{"formula": "orthorhombic Hf4ZrTi3", "sg": "Pmm2, no. 25", "xc": "r2SCAN", "total ms (with SOC) [μB per formula unit]": 0.72}
{"formula": "hexagonal Ta5Fe3", "sg": "P63/mcm, no. 193", "xc": "r2SCAN", "total ms (with SOC) [μB per formula unit]": 0.07}